First-principles data

G0W0 from r2SCAN gives the Ag-Au-In compound Ag3Au3In (space group R3, #146) (start: r²SCAN) a τ_e at 2 eV (G₀W₀) of 15.0 fs, an inelastic mean free path (IMFP) of 2 eV electrons from G₀W₀ of 16.5 nm, a G0W0 hole lifetime at 2 eV of 16.9 fs, a G0W0 hole inelastic mean free path at 2 eV of 15.2 nm and an inelastic mean free path (IMFP) of 5 eV electrons from G₀W₀ of 3.6 nm. G0W0 from r2SCAN predicts that the strontium gallium germanide SrGa3Ge (space group I4mm, #107) has a τ_e at 2 eV (G₀W₀) of 12.1 fs, an inelastic mean free path (IMFP) of 2 eV electrons from G₀W₀ of 9.4 nm, an inelastic mean free path (IMFP) of 5 eV electrons from G₀W₀ of 1.7 nm, a G0W0 hole lifetime at 2 eV of 12.0 fs and a G0W0 hole inelastic mean free path at 2 eV of 8.1 nm. G0W0 from r2SCAN gives ScPo (space group P6_3/mmc, #194) a τ_e at 2 eV (G₀W₀) of 1.3 fs, an inelastic mean free path (IMFP) of 2 eV electrons from G₀W₀ of 0.3 nm, an inelastic mean free path (IMFP) of 5 eV electrons from G₀W₀ of 0.5 nm, a G0W0 hole lifetime at 2 eV of 13.3 fs and a G0W0 hole inelastic mean free path at 2 eV of 6.5 nm. G0W0 from r2SCAN gives the Mg-Pd-In compound Mg2Pd3In (space group R-3m, #166) a τ_e at 2 eV (G₀W₀) of 7.3 fs, an inelastic mean free path (IMFP) of 2 eV electrons from G₀W₀ of 6.6 nm, an inelastic mean free path (IMFP) of 5 eV electrons from G₀W₀ of 2.3 nm, a G0W0 hole lifetime at 2 eV of 8.3 fs and a G0W0 hole inelastic mean free path at 2 eV of 2.1 nm. G0W0 from r2SCAN gives the platinum selenide Pt3Se4 (space group R-3m, #166) (start: r²SCAN) a τ_e at 2 eV (G₀W₀) of 6.9 fs, an inelastic mean free path (IMFP) of 2 eV electrons from G₀W₀ of 2.4 nm, a G0W0 hole lifetime at 2 eV of 7.9 fs, a G0W0 hole inelastic mean free path at 2 eV of 2.2 nm and an inelastic mean free path (IMFP) of 5 eV electrons from G₀W₀ of 1.1 nm. G0W0 from r2SCAN predicts that Y4Sb3Se (space group Cmmm) has a τ_e at 2 eV (G₀W₀) of 6.4 fs, an inelastic mean free path (IMFP) of 2 eV electrons from G₀W₀ of 2.9 nm, an inelastic mean free path (IMFP) of 5 eV electrons from G₀W₀ of 1.1 nm, a G0W0 hole lifetime at 2 eV of 13.2 fs and a G0W0 hole inelastic mean free path at 2 eV of 4.9 nm.